Computed values

With PBEsol+DMFT at 600 K, paramagnetic, we obtain for Sc4TiN5 (space group I4/mmm) a mass enhancement by DMFT of 1.09, an electronic heat capacity coefficient γ by DMFT, per formula unit of 3.9 mJ/(mol K²), an instantaneous local moment by DMFT of 1.357 μB, a lasting local moment by DMFT of 0.07 μB and a paramagnet's gap by DMFT of 0.0 eV.